DFT results

When Te on In's site in In6TeO12 (R-3) is calculated with r2SCAN with HSE06 band edges (remark: further charges may be stable), the transition level above valence band (+3/+1) is 1.85 eV and the transition level below conduction band (+3/+1) is 1.02 eV.

When a H interstitial defect in wollastonite-2M (calcium metasilicate) is calculated with DFT-HSE06, the transition level above valence band (+1/-1) is 4.59 eV and the transition level below conduction band (+1/-1) is 2.12 eV.

When Mg on Cu's site in Cu2CdSnSe3S (Cm) is calculated with DFT-HSE06, the transition level above valence band (+1/0) is 0.74 eV and the transition level below conduction band (+1/0) is 0.00 eV.

We ran r2SCAN+rVV10 with HSE06 band edges on a vacant Te site in hexagonal cadmium telluride and found that its transition level above valence band (+2/0) is 0.76 eV and its transition level below conduction band (+2/0) is 0.86 eV.

When substitutional N on the O site in Li8 Nb7 O24 Ta1 (No. 146) (site 9b at 0.15 0.67 0.72) is calculated with DFT-HSE06, the transition level above valence band (+3/+2) is 2.13 eV and the transition level below conduction band (+3/+2) is 3.00 eV.

We ran r2SCAN with HSE06 band edges on a vacant vanadium site in N3 Sr2 V1 (No. 15) (remark: further charges may be stable) and found that its transition level above valence band (+3/+1) is 0.78 eV, its transition level below conduction band (+3/+1) is 1.75 eV, its transition level above valence band (+1/0) is 1.71 eV and its transition level below conduction band (+1/0) is 0.82 eV.

When a vacant Se site in Mo1 Se4 W1 (No. 187) (site 2g at 0 0 0.37) is calculated with DD-RSH-CAM, the transition level above valence band (0/-1) is 0.82 eV and the transition level below conduction band (0/-1) is 0.58 eV.

When V on La's site in LaHPo (P-6m2) is calculated with DFT-HSE06, the transition level above valence band (+1/-1) is 1.49 eV and the transition level below conduction band (+1/-1) is 0.74 eV.

When Dy on the Ba site in Ba2 Dy1 O6 Sb1 (No. 225) is calculated with r2SCAN with HSE06 band edges (remark: further charges may be stable; 4f levels left out), the transition level above valence band (+1/-1) is 4.24 eV, the transition level below conduction band (+1/-1) is 1.40 eV, the transition level above valence band (-1/-3) is 4.57 eV and the transition level below conduction band (-1/-3) is 1.06 eV.

When a vacant O site in Cd1 Mg1 O2 (No. 8) (site 2a at 0.31 0 0.46) is calculated with DFT-HSE06 (remark: further charges may be stable), the transition level above valence band (+2/0) is 1.31 eV and the transition level below conduction band (+2/0) is 1.11 eV.

When substitutional Zn on the Ga site in rhombohedral gallium fluoride is calculated with DD-RSH-CAM (remark: further charges may be stable), the transition level above valence band (0/-1) is 4.01 eV and the transition level below conduction band (0/-1) is 8.07 eV.

We ran r2SCAN+rVV10 with HSE06 band edges on a vacant Te site in rock-salt barium telluride (remark: further charges may be stable) and found that its transition level above valence band (+2/+1) is 1.15 eV, its transition level below conduction band (+2/+1) is 1.16 eV, its transition level above valence band (+1/0) is 2.25 eV and its transition level below conduction band (+1/0) is 0.05 eV.

When substitutional Ge on the As site in As5 Co5 Ta4 (No. 82) (site 8g at 0.09 0.21 0.75) is calculated with DFT-HSE06, the transition level above valence band (+1/0) is 0.96 eV, the transition level below conduction band (+1/0) is 0.92 eV, the transition level above valence band (0/-1) is 1.13 eV and the transition level below conduction band (0/-1) is 0.76 eV.

We ran r2SCAN with HSE06 band edges on substitutional F on the S site in Cu1 Er1 S2 (No. 62) (site 4c at 0.3 0.25 0.26) (remark: 4f levels left out) and found that its transition level above valence band (+1/-1) is 2.33 eV and its transition level below conduction band (+1/-1) is 0.33 eV.

When Be on the Mg site in Be2 Mg1 S3 (No. 9) is calculated with r2SCAN with HSE06 band edges, the transition level above valence band (+1/0) is 0.15 eV and the transition level below conduction band (+1/0) is 3.96 eV.

We ran DD-RSH-CAM on substitutional Li on the Be site in Be1 O3 Zn2 (No. 44) (remark: further charges may be stable) and found that its transition level above valence band (+1/0) is 1.22 eV, its transition level below conduction band (+1/0) is 3.94 eV, its transition level above valence band (0/-1) is 1.30 eV and its transition level below conduction band (0/-1) is 3.86 eV.

When a pair made of a vacant Hf site and a H interstitial defect in HfZrO₄ (HZO) (No. 7) (an ordered alloy) is calculated with PBE0 (remark: v_Hf–H_i(-5) may not be converged), the transition level above valence band (-3/-5) is 5.44 eV.

When substitutional N on the S site in Al1 Cu1 Hg2 S4 (No. 82) is calculated with DFT-HSE06, the transition level above valence band (0/-1) is 0.36 eV and the transition level below conduction band (0/-1) is 0.97 eV.

When a vacant O site in Ga1 Nb1 O6 Sr2 (No. 87) (site 4e at 0 0 0.25) is calculated with DD-RSH-CAM (remark: further charges may be stable), the transition level above valence band (+2/0) is 4.36 eV, the transition level below conduction band (+2/0) is 1.76 eV, the transition level above valence band (0/-1) is 4.66 eV, the transition level below conduction band (0/-1) is 1.47 eV, the transition level above valence band (-1/-2) is 5.19 eV and the transition level below conduction band (-1/-2) is 0.93 eV.

In the lab, SiC (6H, P63mc) shows a defect level above the valence band of 239 meV (for Al, acceptor, h site (Si site)) and a defect level above the valence band of 200 meV (for Al, acceptor). When substitutional Al on the Si site in 6H-silicon carbide (No. 186) (site 2a at 0 0 0) is calculated with DFT-HSE06 (remark: further charges may be stable), the transition level above valence band (0/-1) is 0.43 eV and the transition level below conduction band (0/-1) is 2.49 eV.

We ran DFT-HSE06 on a vacant Se site in Y₂ZnSe₄ spinel (remark: further charges may be stable) and found that its transition level above valence band (+2/+1) is 1.00 eV, its transition level below conduction band (+2/+1) is 0.06 eV, its transition level above valence band (+1/0) is 1.04 eV and its transition level below conduction band (+1/0) is 0.01 eV.

We ran DFT-HSE06 on W vacancy in W3MoSe8 (P-6m2) (site 1a at 0 0 0) and found that its transition level above valence band (0/-1) is 0.59 eV, its transition level below conduction band (0/-1) is 0.84 eV, its transition level above valence band (-1/-2) is 1.05 eV and its transition level below conduction band (-1/-2) is 0.38 eV.

We ran r2SCAN with HSE06 band edges on Ba on the In site in Ba1 F6 Ga1 In1 (No. 156) and found that its transition level above valence band (+1/0) is 3.23 eV, its transition level below conduction band (+1/0) is 1.58 eV, its transition level above valence band (0/-1) is 3.37 eV and its transition level below conduction band (0/-1) is 1.44 eV.

We ran PBE0 on a pair made of substitutional Ta on the Sn site and a vacant Sn site in rutile tin dioxide (No. 136) (remark: the host may rearrange around Ta_Sn–v_Sn(0); Ta_Sn–v_Sn can rearrange into a lower defect) and found that its transition level above valence band (0/-2) is 2.30 eV.